* LiNbO3-type ZnTiO3 in R3c: PBE cell volume V (hexagonal axes) 318.0 Å³, number of formula units Z 6
* orthorhombic barium silver lead phosphide (Ba4AgPbP) in #24: r2SCAN cell volume V 1092 Å³, number of atoms in the cell 28, volume per atom 39.01 Å³